DFT results

At the r2SCAN meta-GGA level, CeCo9Ga4 (I4/mcm) shows an energy above hull of 43 meV/atom, a cohesive energy of 4.30 eV/atom, a states at Fermi level of 1.01 per eV per atom, an unenhanced Sommerfeld coefficient of 33.3 mJ/(mol K²) and a density of 8.44 g/cm³.
According to PBEsol+DMFT, Hf$_3$NbN$_4$ (Pmm2) has an electronic heat capacity coefficient γ of 12.496 mJ/(mol K²).
At the ab initio molecular dynamics (r2SCAN, at a learned potential's melting point) level, LaIr$_2$Si$_2$ (I4/mmm) shows a heat of fusion by ab initio dynamics of 206.0 kJ/mol, a change of volume on melting of 10.0 %, a volume of the crystal at the calculated melting point, by ab initio dynamics of 18.86 Å³ per atom, a density of the melt at the calculated melting point, by ab initio dynamics of 9.28 g/cm³ and a density of states at the Fermi level of the melt at the calculated melting point, by ab initio dynamics of 0.53 per eV and atom.
At the r2SCAN+rVV10 level, C$_{16}$H$_{12}$N$_2$O$_2$ (P$\bar{1}$) shows a vibrational entropy (50 K) of 32 J/(mol K), a vibrational entropy (100 K) of 90 J/(mol K), a vibrational entropy (200 K) of 186 J/(mol K), a vibrational entropy (298 K) of 278 J/(mol K), a vibrational entropy (600 K) of 547 J/(mol K) and a vibrational entropy (1000 K) of 832 J/(mol K).
According to r2SCAN meta-GGA, Ca$_2$C$_2$H (C2/c) has an energy above hull of 121 meV/atom, a cohesive energy of 4.61 eV/atom, a states at Fermi level of 0.35 per eV per atom, an unenhanced Sommerfeld coefficient of 4.10 mJ/(mol K²) and a density of 2.03 g/cm³.
At the r2SCAN meta-GGA level, Sc$_4$PTe$_3$ (Cmmm) shows an energy above hull of 44 meV/atom, a cohesive energy of 4.72 eV/atom, a states at Fermi level of 0.49 per eV per atom, an unenhanced Sommerfeld coefficient of 9.28 mJ/(mol K²), a density of 5.17 g/cm³ and a formation energy with spin-orbit coupling of -1.427 eV/atom.
At the r2SCAN meta-GGA level, GdPdSb$_2$ (P4/nmm) shows an energy above hull of 49 meV/atom, a cohesive energy of 4.17 eV/atom, a states at Fermi level of 0.54 per eV per atom, an unenhanced Sommerfeld coefficient of 5.08 mJ/(mol K²), a density of 8.82 g/cm³ and a formation energy with spin-orbit coupling of -0.865 eV/atom.
According to r2SCAN meta-GGA, Sr$_6$ZrO$_8$ (Fm$\bar{3}$m) has a vibrational entropy (50 K) of 27 J/(mol K), a vibrational entropy (100 K) of 100 J/(mol K), a vibrational entropy (200 K) of 253 J/(mol K), a vibrational entropy (298 K) of 375 J/(mol K), a vibrational entropy (600 K) of 616 J/(mol K) and a vibrational entropy (1000 K) of 802 J/(mol K).
According to r2SCAN meta-GGA, Mg$_2$WPt$_9$ (P4/mmm) has an energy above hull of 0.0 meV/atom, a cohesive energy of 5.74 eV/atom, a states at Fermi level of 0.60 per eV per atom, an unenhanced Sommerfeld coefficient of 16.8 mJ/(mol K²), a density of 18.11 g/cm³ and a formation energy with spin-orbit coupling of -0.508 eV/atom.
At the r2SCAN meta-GGA level, ZrRuPdIn (F$\bar{4}$3m) shows an energy above hull of 85 meV/atom, a cohesive energy of 5.19 eV/atom, a states at Fermi level of 0.73 per eV per atom, an unenhanced Sommerfeld coefficient of 6.88 mJ/(mol K²) and a density of 9.93 g/cm³.
According to r2SCAN+DMFT at 600 K with a fixed double counting, V$_2$PdC (P6$_3$/mmc) has a magnetic ions' share of the states at the poorer edge of the gap by DMFT, taken as 0 if there is no gap or a wide band sets it of 0.00 % and an electronic heat capacity coefficient by DMFT of 9.56 mJ/(mol K²).
At the PBEsol+DMFT level, Ta$_2$Ag$_9$Ni (P4/mmm) shows an electronic heat capacity coefficient γ of 51.00 mJ/(mol K²).
At the r2SCAN+rVV10 level, amorphous Ge46Te54 (remark: a learned potential made the glass) shows a vibrational entropy at 300 K of 5.54 k_B per atom and a zero-point energy of 20.3 meV/atom.
At the PBEsol+DMFT level, W$_2$V$_2$S$_5$Te$_3$ (Pm) (-2.25% biaxial strain in the (100) plane, other dimensions held) shows an electronic heat capacity coefficient γ of 20.80 mJ/(mol K²).
At the r2SCAN+rVV10 level, SrNi (P6$_3$/mmc) shows an energy above hull of 8 meV/atom, a cohesive energy of 3.44 eV/atom, a states at Fermi level of 0.45 per eV per atom, an unenhanced Sommerfeld coefficient of 2.10 mJ/(mol K²) and a density of 4.32 g/cm³.
According to r2SCAN meta-GGA, ZrSiAs (P4/nmm) has an energy above hull of 64 meV/atom, a cohesive energy of 5.23 eV/atom, a states at Fermi level of 0.30 per eV per atom, an unenhanced Sommerfeld coefficient of 2.10 mJ/(mol K²) and a density of 5.92 g/cm³.